crystal  symmetry  functional  result
ordered Sn<sub>0.25</sub>Ge<sub>0.75</sub>  P-4m2  r²SCAN  volume of the conventional unit cell 103.1 Å³; number of atoms in the cell 4; volume per atom 25.78 Å³
In<sub>2</sub>SbAs  P-4m2  r²SCAN  volume of the conventional unit cell 127.2 Å³; number of formula units Z 1; volume per atom 31.81 Å³
CdZnS<sub>2</sub>  P-4m2  PET-OMAD-S (machine-learned potential)  volume of the conventional unit cell 87.35 Å³; number of formula units Z 1; volume per atom 21.84 Å³
Be<sub>5</sub>Pd  F-43m  PBEsol  volume of the conventional unit cell (Z = 4) 210.5 Å³
Fe<sub>2</sub>Ni<sub>5</sub>Al  I4/mmm  r²SCAN  volume of the conventional unit cell 177.0 Å³; number of atoms in the cell 16
CuMnO3  Imm2  r²SCAN+U  volume of the conventional unit cell 372.0 Å³; number of formula units Z 8; volume per atom 9.300 Å³
Hf<sub>2</sub>N<sub>2</sub>S  I4/mmm  r²SCAN+SOC  volume of the conventional unit cell (10 atoms) 199.6 Å³; volume per atom 19.96 Å³
PdSi<sub>31</sub>B<sub>16</sub>P<sub>16</sub>  C2  r²SCAN  volume of the conventional unit cell 1952 Å³; number of formula units Z 2; volume per atom 15.25 Å³
YScGaN3  Imm2  PET-OMAD-S+D3(BJ) (machine-learned potential)  volume of the conventional unit cell (12 atoms) 137.6 Å³; volume per atom 11.47 Å³
TiFe<sub>2</sub>Co<sub>5</sub>  I4/mmm  PET-OMat-S (machine-learned potential)  volume of the conventional unit cell 187.0 Å³; number of atoms in the cell 16; volume per atom 11.69 Å³
cinnabar cadmium(II) telluride  -  HSE06+D3  volume of the conventional unit cell (6 atoms) 177.8 Å³
K<sub>2</sub>CoTiO<sub>4</sub>  I-4  r²SCAN+U  volume of the conventional unit cell (Z = 2) 253.6 Å³